hcp Hf in P6$_{3}$/mmc
functional: LDA
cell volume V (2 atoms): 41.82 Å³

Zn2Sn3Ta2O13 in P-1
functional: r²SCAN
cell volume V: 472.8 Å³
number of formula units Z: 2
volume per atom: 11.82 Å³

CsCl-type TaMo
functional: PBEsol
cell volume V (Z = 1): 32.68 Å³
volume per atom: 16.34 Å³

In1 O4 Tl1 Zn1 in R3m
functional: PW91
cell volume V (hexagonal axes, 21 atoms): 300.4 Å³

Se4 Sn1 Ti1 in P2/m
functional: PBE+D3(BJ)
cell volume V: 140.4 Å³
number of formula units Z: 1

Mg1 Nb1 O6 Ta1 in P-42$_{1}$m
functional: PBEsol
cell volume V: 204.8 Å³
number of formula units Z: 2

As3 Ga2 In2 P1 in Pmm2
functional: MS-B86bl
cell volume V: 203.0 Å³
number of formula units Z: 1

chalcopyrite CdSiP$_{2}$
functional: r2SCAN+rVV10
cell volume V (Z = 4): 336.2 Å³

LuTaO4 in P21
functional: r²SCAN
cell volume V (Z = 2): 134.4 Å³

Lu2 S2 Te1 in Immm
functional: PET-OMat-S (machine-learned potential)
cell volume V: 284.4 Å³
number of formula units Z: 2

La1 N2 Ti1 in P4/nmm
functional: r²SCAN
cell volume V: 114.9 Å³
number of atoms in the cell: 8

LiTaO3 in Pnma
functional: r²SCAN
cell volume V (Z = 4): 202.8 Å³
volume per atom: 10.14 Å³

Cu1 Ga3 Sb2 Se2 in P-4m2
functional: PBEsol
cell volume V (8 atoms): 199.7 Å³
volume per atom: 24.96 Å³

Be1 Hg3 S6 Zn2 in Cm
functional: PBEsol
cell volume V (24 atoms): 511.5 Å³

CaZnSi in P4/nmm
functional: PET-OMAD-S (machine-learned potential)
cell volume V (6 atoms): 118.6 Å³

Ge1 H1 Nb1 Y1 in I4/mmm
functional: PBEsol
cell volume V: 249.0 Å³
number of atoms in the cell: 16
volume per atom: 15.56 Å³

Li2 O2 Zn1 in Pm
functional: r²SCAN
cell volume V: 115.4 Å³
number of atoms in the cell: 10
volume per atom: 11.54 Å³

Ge1 Hg2 P1 Sb3 Sn1 in P1
functional: r²SCAN
cell volume V: 245.1 Å³
number of formula units Z: 1

CuTaS3 in Amm2
functional: PET-OMat-S (machine-learned potential)
cell volume V (10 atoms): 181.4 Å³
volume per atom: 18.14 Å³

B1 Na1 O4 Ti1 in I-4
functional: r²SCAN
cell volume V: 176.4 Å³
number of atoms in the cell: 14

Bi2 Ca2 Se1 Sr2 in I4/mmm
functional: WC
cell volume V: 486.0 Å³
number of atoms in the cell: 14

Hf3Nb4C3N4 in Cm
functional: PBEsol
cell volume V (Z = 2): 312.2 Å³

Cd1 Se2 Zn1 in P-4m2
functional: MACE-MPA-0 (machine-learned potential)
cell volume V: 107.2 Å³
number of formula units Z: 1

Al3 Fe2 Ru1 in P4/mmm
functional: SevenNet-l3i5 (machine-learned potential)
cell volume V (6 atoms): 73.56 Å³